Calculated properties

orthorhombic ordered Hg0.25Cd0.75Te (space group Amm2) by Stillinger-Weber (force field) -> frequency of the lowest Γ-point optical mode (negative values denote imaginary frequencies) 46.14 cm-1